Simulation summary

DFT-HSE06 gives InGaB₂As₄ (No. 38) a volume of the conventional unit cell of 305.7 Å³ and a number of atoms in the cell of 16.

DFT-r2SCAN gives Ba₂SrGe₂ (No. 146) a volume of the unit cell (hexagonal axes) of 1719 Å³, a number of formula units Z of 9 and a volume per atom of 38.20 Å³.

HSEsol gives Ga₂In₂P₃As (No. 35) a volume of the unit cell of 366.5 Å³, a number of formula units Z of 2 and a volume per atom of 22.91 Å³.

DFT-r2SCAN gives Co3Be2Si (P-3m1) a cell volume of 54.42 Å³ and a number of atoms in the cell of 6.

DFT-HSE06 gives BaAl₂GeO₆ (No. 148) a cell volume V (hexagonal axes, 30 atoms) of 391.6 Å³.

r2SCAN+rVV10 predicts that K2PtCl6-type Rb₂HfCl₆ has a unit-cell volume of 1008 Å³, a number of formula units Z of 4 and a volume per atom of 27.99 Å³.

DFT-r2SCAN predicts that SrCo₂As₂ (No. 139) has a cell volume of 181.0 Å³ and a number of formula units Z of 2.

r2SCAN+rVV10 predicts that Sc₄SbTe₃ (No. 65) has a conventional cell volume (Z = 2) of 403.4 Å³.

r2SCAN+rVV10 predicts that Cs₂RbCd₂Cl₇ (No. 139) has a cell volume (Z = 2) of 733.0 Å³.

DFT (LDA) predicts that rock-salt RbI has a volume of the conventional unit cell of 358.8 Å³ and a number of atoms in the cell of 8.

DFT-r2SCAN gives Ba3V2O8 (R-3m) a volume of the conventional unit cell (hexagonal axes) of 619.7 Å³ and a number of formula units Z of 3.

DFT-r2SCAN predicts that LiCuGa2Se2S2 (C2) has a unit-cell volume of 331.4 Å³ and a number of formula units Z of 2.